DFT results

r²SCAN+rVV10 predicts that the cesium mercury tin chloride Cs₂HgSnCl₆ [Fm3̄m] has an E_form of -1.61 eV/atom.
r²SCAN predicts that the Ni-Rh-Sn compound Ni₂RhSn [C2/m] has an E_form of -0.19 eV/atom.
r²SCAN+rVV10 gives K2AgLaBr6 [P21/c] an E_form of -1.78 eV/atom.
r²SCAN+rVV10 predicts that ZrNi2Zn3 [P6/mmm] has an E_form of -0.36 eV/atom.